Calculated properties

According to r²SCAN, CsPd2P2 [P4/mmm] has an E_form of -0.5 eV/atom.
At the r2SCAN+rVV10 level, Ag2GaS2Cl [Cmc2_1] shows an E_form of -0.6 eV/atom.
According to r2SCAN+rVV10, KMn2AsSe [I4mm] has an E_form of -0.9 eV/atom.
According to r²SCAN, ZrNb2N [P4/nmm] has an E_form of -0.9 eV/atom.
At the r²SCAN level, InTiNbN4 [Ima2] shows an E_form of -0.8 eV/atom.
At the HSE06 level, NiFeO(AsO4) [C2/c] shows an E_form of -1.5 eV/atom.
At the r2SCAN+rVV10 level, LaTh2PS4 [Pna21] shows an E_form of -2.2 eV/atom.
At the revTPSS level, PdFe2 [I4/mmm] (remark: doubtful: it includes the strain energy of another functional's geometry) shows an E_form of 0.0 eV/atom.
At the r²SCAN level, WOBr3 [P4_2nm] shows an E_form of -1.1 eV/atom. Experiment gives WOBr3 (phase not stated) a formation enthalpy of -527 kJ/mol, or -1.09 eV/atom (single crystal).
At the PBEsol level, Ag2CuSn [I-4m2] shows an E_form of 0.0 eV/atom.
At the r2SCAN+U level, K4Ni3FeO8 [P2] shows an E_form of -1.3 eV/atom.
At the r2SCAN+U level, Cr2Nb4O13 [C2/m] shows an E_form of -2.8 eV/atom.
At the PBEsol level, Sc3Ti2Sb3 [P6_3/mcm] shows an E_form of -0.8 eV/atom.
According to r²SCAN, Ba3Al2Ge3 [Fdd2] has an E_form of -0.5 eV/atom.
At the r²SCAN level, Ra3Mg2Hg [P-3m1] shows an E_form of -0.1 eV/atom.
According to PBEsol, PbGeSi4N8 [I-4] has an E_form of -0.6 eV/atom.
At the r²SCAN level, SrCa2N2 [P-3m1] shows an E_form of -0.8 eV/atom.
At the r2SCAN+rVV10 level, Tl4SrV2O8 [Pnnm] shows an E_form of -2.1 eV/atom.
According to r²SCAN, Ti2Ru3Sb2 [R3m] has an E_form of -0.6 eV/atom.
According to r2SCAN+U, TlVF3 [P6_3/mmc] has an E_form of -2.5 eV/atom.
At the PBEsol level, Mg2RhPt [Fm-3m] shows an E_form of -0.6 eV/atom.
At the PBE level, SrTa2O6 [P-31m] shows an E_form of -3.0 eV/atom.
At the r2SCAN+rVV10 level, Ba2TbO3I [P4/nmm] shows an E_form of -3.1 eV/atom.
At the r2SCAN+rVV10 level, CsCuO [I4/mmm] shows an E_form of -1.1 eV/atom.